With r2SCAN+rVV10, we obtain for LaKTe2 [R-3m, no. 166] a density of 4.69 g/cm³, an energy above competing phases of -90 meV/atom and a cohesive energy of 4.28 eV/atom.
Calculations on Au6GeBi2 [P-3m1, no. 164] with r²SCAN yield a states at the Fermi level of 0.34 per eV per atom.
Calculations on Sc2Au2Zn [P4/mbm] with r²SCAN yield a permittivity at 633 nm (ε1) of -3.3 and a permittivity at 633 nm (ε2) of 15.
Calculations on Ti2VSe4 [C2/m] with r²SCAN yield a nearest neighbours (Ti–Se) of 2.53 Å and a nearest neighbours (V–Se) of 2.58 Å.